First-principles data

Within DFT (PBEsol), the lithium manganese cobalt oxide Li7Mn4CoO12 (#5) (remark: not the ground state) is found to have a unit cell volume of 401.0 Å³ and a number of formula units Z of 2.